PbAs2O6 [P-31m, #162]; LDA; unit cell volume 111.8 Å³; number of formula units Z 1
rock-salt LaSb [Fm-3m]; PBE+D4; unit-cell volume (8 atoms) 272.7 Å³
GaTi4C2P [P-6m2, #187]; HISS; unit-cell volume (Z = 1) 102.3 Å³; volume per atom 12.79 Å³
Ca2Se3 [I4_1md, #109]; LDA; volume of the unit cell 454.0 Å³; number of formula units Z 4; volume per atom 22.70 Å³
NiKCsF6 [F-43m, #216]; PBEsol; unit cell volume (36 atoms) 626.3 Å³
Sb2Se3 [C2/m]; SevenNet-l3i5+D3(BJ) (machine-learned potential); cell volume 520.3 Å³; number of atoms in the cell 20; volume per atom 26.01 Å³
Zn2SSe [Pmc2_1, #26]; LDA; unit cell volume (8 atoms) 164.9 Å³; volume per atom 20.61 Å³
MnAs [P3m1, #156]; r²SCAN; volume of the conventional unit cell 150.1 Å³; number of formula units Z 4
Hf2Si [P-62m, #189]; r²SCAN+SOC; unit-cell volume 169.3 Å³; number of atoms in the cell 9; volume per atom 18.81 Å³
ZnMg2La8 [C2/m, #12]; r²SCAN; unit cell volume (22 atoms) 735.5 Å³
Mo2C [I4/mcm, #140]; SG4; cell volume 137.9 Å³; number of atoms in the cell 12
Al3Ni4Ge [Im-3m, #229]; LDA; volume of the conventional unit cell (16 atoms) 182.6 Å³
rock-salt PbSe [Fm-3m, #225]; PBE; unit cell volume 239.7 Å³; number of formula units Z 4
TaOF3 [Cmcm, #63]; r²SCAN+rVV10; cell volume V (Z = 4) 316.0 Å³
V3Ta [Fm-3m, #225]; PBEsol; unit cell volume 227.2 Å³; number of atoms in the cell 16
r-Al2Ti; EAM (force field); unit cell volume 410.2 Å³; number of atoms in the cell 24; volume per atom 17.09 Å³